According to r2SCAN+rVV10, Fr4PoSe (P4/mmm) has a cell volume V of 344.5 Å³, a number of formula units Z of 1 and a volume per atom of 57.42 Å³.
At the r2SCAN+rVV10 level, Cs3PS7Sn (P-1) shows a cell volume V (24 atoms) of 743.0 Å³.